Calculated properties

PBEsol gives Y2In3Ga3N8 in #156 a unit cell volume of 231.9 Å³, a number of formula units Z of 1 and a volume per atom of 14.49 Å³.
r²SCAN+D3(BJ)-ATM predicts that Sn2WMo2S10 in #8 has a unit cell volume of 608.3 Å³ and a number of formula units Z of 2.
r2SCAN predicts that Hf3TiRh4As4 in #215 has a unit cell volume of 216.0 Å³, a number of atoms in the cell of 12 and a volume per atom of 18.00 Å³.
r2SCAN gives BaAgO2 in #63 a unit cell volume (Z = 4) of 287.4 Å³.
OFR2 predicts that NbPtCu2 in #123 has a unit cell volume of 56.77 Å³ and a number of formula units Z of 1.
r2SCAN gives Ca3LaCd4Si4 in #12 a unit cell volume (Z = 2) of 573.0 Å³.
HSE06 gives Zn2AlTaN4 in #33 a unit cell volume (Z = 4) of 385.3 Å³.
PBE gives Cd5S4Se in #160 a unit cell volume (hexagonal axes, 30 atoms) of 804.3 Å³.
PBEsol predicts that 3R-calcium digermanide has a unit cell volume (hexagonal axes) of 210.6 Å³ and a number of atoms in the cell of 9.
PBEsol predicts that Bi2SbAu3F18 in #71 has a unit cell volume of 987.0 Å³ and a number of atoms in the cell of 48.
optB88-vdW gives HgTlTe in #62 a unit cell volume (12 atoms) of 390.4 Å³.
r2SCAN gives ScTiPdPt in F-43m a unit cell volume (16 atoms) of 267.2 Å³.
r²SCAN+rVV10 predicts that Ag2HgSnSe3S in #8 has a unit cell volume (Z = 2) of 426.1 Å³.
r2SCAN gives Ti2ZrN3 in #10 a unit cell volume (Z = 2) of 125.5 Å³.
PBEsol predicts that YZn2 in Imma has a unit cell volume (12 atoms) of 229.3 Å³.
r2SCAN gives BaMg2P2 in #139 a unit cell volume (Z = 2) of 240.4 Å³.
HSE06+D3 predicts that PbSiP2 in #122 has a unit cell volume of 338.4 Å³ and a number of formula units Z of 4.
PET-MAD-S 1.6+D3(BJ) (machine-learned potential) predicts that Mo4SSe7 in #6 has a unit cell volume of 244.5 Å³ and a number of atoms in the cell of 12.
SevenNet-l3i5 (machine-learned potential) predicts that Co3Zn4 in #166 (remark: doubtful: the cells may differ in a second way, such as a distortion that only some of them made, so their differences needn't come from the stated change) has a unit cell volume (hexagonal axes, Z = 3) of 266.7 Å³.
PBE gives Li4GeSiS6 in Cm a unit cell volume (24 atoms) of 488.5 Å³ and a volume per atom of 20.36 Å³.
PBEsol predicts that Ta3ZrW2 in #123 has a unit cell volume (6 atoms) of 105.4 Å³.
r2SCAN gives Sc2Nb2CuP4 in P-6m2 a unit cell volume of 147.8 Å³, a number of formula units Z of 1 and a volume per atom of 16.42 Å³.
PBE predicts that ScNiSi2 in #63 has a unit cell volume (16 atoms) of 229.4 Å³.
rVV10 predicts that As2OSeS in P1 has a unit cell volume (Z = 2) of 220.1 Å³.
PBEsol gives SiGe in I-4m2 a unit cell volume of 257.4 Å³ and a number of formula units Z of 6.
PBE gives Sc2OSe in P4/mmm a unit cell volume (4 atoms) of 68.88 Å³ and a volume per atom of 17.22 Å³.
PBEsol predicts that MoCoNi in #62 has a unit cell volume (12 atoms) of 141.6 Å³ and a volume per atom of 11.80 Å³.
HSE06 predicts that AlYAu2 in #225 has a unit cell volume of 313.1 Å³ and a number of atoms in the cell of 16.
PET-OMAD-S (machine-learned potential) gives HfNbC2 in #141 a unit cell volume (16 atoms) of 185.0 Å³.
HSE12s gives NiWSb2 in #194 a unit cell volume of 146.0 Å³ and a number of atoms in the cell of 8.
r2SCAN predicts that Sr2MnZrO6 in #12 has a unit cell volume (20 atoms) of 247.0 Å³.
r2SCAN gives Rh8Cu3AlSn4 in #221 a unit cell volume (Z = 1) of 234.7 Å³.